First-principles data

V2FeNi9 [Immm]
functional: DFT (r2SCAN)
remark: another spin order may be lower
net magnetisation per formula unit: 4.91 Bohr magnetons

SrAlTaO5 [C2/c]
functional: hybrid DFT (HSE06)
magnetic moment: 0.00 μB/formula unit

nickel monoselenide [R-3m]
functional: r²SCAN+rVV10
total magnetic moment: 0.00 μB/formula unit

SmB2C2 [P4/mbm]
functional: HISS
remark: other calculations of this phase find no net moment
total magnetic moment per formula unit: 5.59 μB